Simulation summary

| Crystal | Symmetry | Method | Remark | Result |
|---|---|---|---|---|
| TiNb5 | C2/m | PET-OMat-S (machine-learned potential) | without LO-TO splitting | highest zone-center phonon frequency 189 cm⁻¹ |
| Ba2SrUO6 | Fm-3m | r2SCAN | - | electrons per atom (filled shells, O 2p) 4.9; band centre from the valence band top (filled shells, O 2p) -1.72 eV |